Simulation summary

When magnesium cadmium mercury selenide (MgCd₂Hg₂Se₅) [Imm2] is calculated with r2SCAN meta-GGA, the frequency of the lowest Γ-point optical mode (negative values denote imaginary frequencies) is 16.96 1/cm and the average κL at room temperature (isotopically pure) is 1.004 W m⁻¹ K⁻¹.
When Zn₂Mg₂S₃Te [Amm2] is calculated with PET-OMat-S (machine-learned potential), the frequency of the lowest Γ-point optical mode (negative values denote imaginary frequencies) is 49.72 1/cm.
We ran DFT (PBEsol) on the Nb-Pd-Pt compound NbPdPt [I4mm] (remark: doubtful: differences from other cells or methods may come from unequal k-meshes, smearings or other settings) and found that its frequency of the lowest Γ-point optical mode (negative values denote imaginary frequencies) is 130.2 1/cm.
We ran PET-OMat-S (machine-learned potential) on the Ti-Mo-Ru compound Ti₃MoRu₂ [Cmmm] and found that its frequency of the lowest Γ-point optical mode (negative values denote imaginary frequencies) is 130.4 1/cm.
When barium indium oxide (Ba₂In₂O₅) [P4/mmm] is calculated with DFT (PBEsol), the frequency of the lowest Γ-point optical mode (negative values denote imaginary frequencies) is 45.97 1/cm.
We ran r2SCAN meta-GGA on BaBi2Al2O7 [R32] (+0.75% biaxial strain in the (0001) plane) and found that its frequency of the lowest Γ-point optical mode (negative values denote imaginary frequencies) is 32.39 1/cm.
When the Lu-Pt-Al compound Lu₂PtAl [Amm2] is calculated with DFT (PBEsol), the frequency of the lowest Γ-point optical mode (negative values denote imaginary frequencies) is 75.47 1/cm.
We ran HSE03 on Nb2Cr3Co [R-3m] and found that its frequency of the lowest Γ-point optical mode (negative values denote imaginary frequencies) is 155.5 1/cm.
We ran r2SCAN meta-GGA on rubidium vanadium chloride (RbVCl₆) [C2/m] and found that its frequency of the lowest Γ-point optical mode (negative values denote imaginary frequencies) is 40.22 1/cm.
We ran HSE12s on the W-Ga compound WGa₂ [Cmcm] and found that its frequency of the lowest Γ-point optical mode (negative values denote imaginary frequencies) is 104.7 1/cm.
When the Mg-Ag-Pd compound Mg₆Ag₂Pd [P3̄m1] is calculated with DFT (PBEsol), the frequency of the lowest Γ-point optical mode (negative values denote imaginary frequencies) is 50.22 1/cm, the phonon resistivity ρph perpendicular to c at room temperature is 5.349 micro-ohm cm, the phonon-limited resistivity along the c axis at room temperature is 6.620 micro-ohm cm, the electron-phonon coupling strength λ is 0.259 and the electron mean free path (EMFP) at room temperature is 19.15 nm.
When magnesium zinc oxide (MgZnO₂) [P4/mmm] (-1.5% strain applied along the [110] axis) is calculated with DFT (PBEsol), the frequency of the lowest Γ-point optical mode (negative values denote imaginary frequencies) is 177.1 1/cm, the lattice thermal conductivity (κxx + κyy + κzz)/3 at room temperature is 17.77 W m⁻¹ K⁻¹, the lattice thermal conductivity κ⊥ (normal to c) at room temperature is 18.61 W m⁻¹ K⁻¹, the lattice thermal conductivity κL along c at room temperature is 16.08 W m⁻¹ K⁻¹ and the average κL at room temperature (isotopically pure) is 18.24 W m⁻¹ K⁻¹.
When ScCd2 [P6/mmm] is calculated with HSE12s, the frequency of the lowest Γ-point optical mode (negative values denote imaginary frequencies) is 59.88 1/cm.
We ran MACE-MPA-0 (machine-learned potential) on silver aluminum boride (AgAlB₄) [P6/mmm] and found that its frequency of the lowest Γ-point optical mode (negative values denote imaginary frequencies) is -51.22 1/cm.
We ran DFT (PBEsol) on CsSbCl₆ [R3̄] (+2.4% equibiaxial strain in (0001), other strain components zero) and found that its frequency of the lowest Γ-point optical mode (negative values denote imaginary frequencies) is 26.31 1/cm, its one-third of the trace of the high-frequency dielectric tensor is 2.988, its n∞ (orientational average) is 1.729 and its ne − no is 0.048.
When zirconium gallium sulfide (Zr₄Ga₂S) [C2/m] is calculated with PET-OMat-S (machine-learned potential), the frequency of the lowest Γ-point optical mode (negative values denote imaginary frequencies) is 104.9 1/cm.